{"formula": "InNbMo2O6", "sg": "P-1", "xc": "r²SCAN", "cell volume [Å³]": 301.2, "number of atoms in the cell": 20}
{"formula": "MnFeCoIr", "sg": "F-43m", "xc": "r²SCAN", "cell volume [Å³]": 206.1, "number of atoms in the cell": 16}
{"formula": "GaTaO₄", "sg": "Pnc2", "xc": "r²SCAN", "cell volume [Å³]": 127.6, "number of atoms in the cell": 12, "volume per atom [Å³]": 10.63}
{"formula": "Mg2Sc2Ir4B", "sg": "I4/mmm", "xc": "HSE", "cell volume (18 atoms) [Å³]": 271.2}